DFT results

HSE06 predicts that GeS2 (P3121) (+0.75% biaxial strain in the (0001) plane) has a lowest optical phonon at the zone centre (negative if imaginary) of 47.95 cm⁻¹.
HSE06+D3 predicts that ZnAt2 (#164) has a lowest optical phonon at the zone centre (negative if imaginary) of 34.73 cm⁻¹.
PET-MAD-S 1.6 (machine-learned potential) gives NaBrCl2 (R-3m) (remark: doubtful: it relaxed to a cell whose proportions differ from the given one's by over 8%) a lowest optical phonon at the zone centre (negative if imaginary) of -80.79 cm⁻¹.
HSE06 gives La4NAsSb2 (#10) a lowest optical phonon at the zone centre (negative if imaginary) of -164.8 cm⁻¹.
SevenNet-l3i5 (machine-learned potential) gives TiIr7 (#225) a lowest optical phonon at the zone centre (negative if imaginary) of 71.52 cm⁻¹.
HSE06 gives W2GaC (#160) (+2.4% (0001) biaxial strain, out-of-plane dimension fixed) a lowest optical phonon at the zone centre (negative if imaginary) of 98.80 cm⁻¹.
PBEsol gives Cu2MgGeSe4 (#121) a lowest optical phonon at the zone centre (negative if imaginary) of 52.36 cm⁻¹, a mean lattice thermal conductivity at 300 K of 4.581 W/(m K), a lattice thermal conductivity across the c axis at 300 K of 4.875 W/(m K), a lattice thermal conductivity along the c axis at 300 K of 3.994 W/(m K) and a mean lattice thermal conductivity at 300 K with a single isotope of each element of 4.642 W/(m K).
r2SCAN gives Ba4AsSe2Br (P2/m) (on the lattice of Ba4AsSe2Cl) a lowest optical phonon at the zone centre (negative if imaginary) of 49.71 cm⁻¹.
MACE-MPA-0 (machine-learned potential) gives Ta3Cr5 (P4/mmm) a lowest optical phonon at the zone centre (negative if imaginary) of 52.51 cm⁻¹.
PET-OMat-S (machine-learned potential) predicts that Fe6Cu3PdIr2 (#123) has a lowest optical phonon at the zone centre (negative if imaginary) of 43.59 cm⁻¹.
rVV10 gives Au2N2C2SO (Pm) a lowest optical phonon at the zone centre (negative if imaginary) of 46.48 cm⁻¹.
PBEsol gives SrN3I (P21/m) a lowest optical phonon at the zone centre (negative if imaginary) of 55.41 cm⁻¹, a mean electronic relative permittivity of 3.957 and a long-wavelength refractive index (mean over directions) of 1.989.
PBEsol gives Zr2GeC (R3m) (on the lattice of Ti2GeC) a lowest optical phonon at the zone centre (negative if imaginary) of 162.3 cm⁻¹.
Stillinger-Weber (force field) gives ZnS (#156) a lowest optical phonon at the zone centre (negative if imaginary) of 23.77 cm⁻¹.
r2SCAN gives SnSi7 (#156) a lowest optical phonon at the zone centre (negative if imaginary) of 62.55 cm⁻¹, a mean lattice thermal conductivity at 300 K of 50.15 W/(m K), a lattice thermal conductivity across the c axis at 300 K of 65.03 W/(m K) and a mean lattice thermal conductivity at 300 K with a single isotope of each element of 55.16 W/(m K).
PBEsol predicts that Mg2Zn3SSe4 (#160) has a lowest optical phonon at the zone centre (negative if imaginary) of 34.01 cm⁻¹.